DFT results

Task: estimate the r2SCAN meta-GGA result for Ga2InAsSb2 (No. 44) (uniaxial [001] strain of +3%).
Answer: lowest optical phonon frequency at Γ (imaginary shown as negative) 47.56 cm^-1

Task: estimate the DFT (PBEsol) result for ZnAl2Se4 (No. 121) (+1% equibiaxial strain in (110)).
Answer: lowest optical phonon frequency at Γ (imaginary shown as negative) 85.02 cm^-1

Task: estimate the optPBE-vdW result for SrAgO2 (No. 123).
Answer: lowest optical phonon frequency at Γ (imaginary shown as negative) 88.37 cm^-1

Q: What does r2SCAN meta-GGA give for ZrNbRe2 (No. 123) ([100], [001] shear strain component = +1.12%)?
A: The lowest optical phonon frequency at Γ (imaginary shown as negative) is 125.7 cm^-1.

Task: estimate the vdW-DF-cx result for KLiMgSe2 (No. 119).
Answer: lowest optical phonon frequency at Γ (imaginary shown as negative) 70.88 cm^-1

Q: What does r2SCAN+D3(BJ) give for Xe (No. 194) (at p = 1.5 GPa)?
A: The lowest optical phonon frequency at Γ (imaginary shown as negative) is 32.38 cm^-1.

Q: What does HSE06 hybrid DFT give for Ti2Ru3Al (No. 123) ((001) plane strained biaxially by +3.6%, remaining dimensions unchanged)?
A: The lowest optical phonon frequency at Γ (imaginary shown as negative) is 106.1 cm^-1.

Q: What does DFT (PBEsol) give for Ti2RhNi (No. 123) (cell parameters taken from Sc2RhNi)?
A: The lowest optical phonon frequency at Γ (imaginary shown as negative) is 55.10 cm^-1.

Q: What does PET-OMat-S (machine-learned potential) give for Ni2AuIn2 (P3m1)?
A: The lowest optical phonon frequency at Γ (imaginary shown as negative) is 80.06 cm^-1.

Task: estimate the r2SCAN meta-GGA result for L12 TiPd3 (uniaxial [111] strain of -1.5%).
Answer: lowest optical phonon frequency at Γ (imaginary shown as negative) 136.0 cm^-1

Task: estimate the PET-OMat-S (machine-learned potential) result for LaPd5P (No. 123).
Answer: lowest optical phonon frequency at Γ (imaginary shown as negative) 71.95 cm^-1

Q: What does PET-OMat-S (machine-learned potential) give for ZrGe3Si2N8 (No. 166)?
A: The lowest optical phonon frequency at Γ (imaginary shown as negative) is 82.50 cm^-1, the orientation-averaged phonon thermal conductivity at room temperature is 4.781 W/m-K, the lattice thermal conductivity perpendicular to the c axis at room temperature is 3.726 W/m-K, the lattice thermal conductivity κL along c at room temperature is 6.892 W/m-K and the isotopically pure lattice thermal conductivity κ_pure at room temperature, averaged over x, y and z is 4.869 W/m-K.

Q: What does HISS give for Au2AgZn (No. 123) (at p = 6 GPa)?
A: The lowest optical phonon frequency at Γ (imaginary shown as negative) is 75.80 cm^-1.

Task: estimate the EAM (force field) result for Fe2PtPd (P4/mmm) (+2.4% biaxial strain in the (001) plane, other dimensions held).
Answer: lowest optical phonon frequency at Γ (imaginary shown as negative) 108.3 cm^-1

Q: What does PET-OMAD-S (machine-learned potential) give for Sc4AsSb2Bi (No. 10) ((001) plane strained biaxially by -3.6%, remaining dimensions unchanged)?
A: The lowest optical phonon frequency at Γ (imaginary shown as negative) is 51.84 cm^-1.

Task: estimate the MACE-MPA-0 (machine-learned potential) result for ZrNiCuSi2 (No. 119).
Answer: lowest optical phonon frequency at Γ (imaginary shown as negative) 125.9 cm^-1

Q: What does DFT (PBEsol) give for ScGe (No. 63)?
A: The lowest optical phonon frequency at Γ (imaginary shown as negative) is 113.8 cm^-1.

Q: What does DFT (PBEsol) give for SrHfO3 (R-3)?
A: The lowest optical phonon frequency at Γ (imaginary shown as negative) is 113.9 cm^-1, the orientation-averaged phonon thermal conductivity at room temperature is 7.165 W/m-K, the lattice thermal conductivity perpendicular to the c axis at room temperature is 7.971 W/m-K and the isotopically pure lattice thermal conductivity κ_pure at room temperature, averaged over x, y and z is 7.181 W/m-K.
Experimentally, SrHfO3 (orthorhombic perovskite, Pnma) has a thermal conductivity of 4.54 W/(m K) (ceramic, 298 K, 91% dense, laser flash).

Task: estimate the r2SCAN meta-GGA result for LiSr2O6I (No. 148).
Answer: lowest optical phonon frequency at Γ (imaginary shown as negative) 30.39 cm^-1, average ε∞ 3.358, static refractive index n(0) averaged over directions 1.833 and signed birefringence (nε − nω) -0.004

Task: estimate the r2SCAN meta-GGA result for Ba2NbMoO6 (No. 225) (remark: not the ground state; doubtful).
Answer: lowest optical phonon frequency at Γ (imaginary shown as negative) 116.4 cm^-1

Task: estimate the PET-OMat-S (machine-learned potential) result for Lu4Au3Li (No. 123).
Answer: lowest optical phonon frequency at Γ (imaginary shown as negative) 33.96 cm^-1

Q: What does r2SCAN meta-GGA give for CsPdCl3 (No. 12)?
A: The lowest optical phonon frequency at Γ (imaginary shown as negative) is 28.58 cm^-1.

Task: estimate the HSE06 hybrid DFT result for SrCa2Ga (P4/mmm).
Answer: lowest optical phonon frequency at Γ (imaginary shown as negative) 57.97 cm^-1

Q: What does MACE-MPA-0 (machine-learned potential) give for Ba2CuNiGe6 (No. 38) (cell parameters taken from Ba2CuAgGe6)?
A: The lowest optical phonon frequency at Γ (imaginary shown as negative) is 60.76 cm^-1.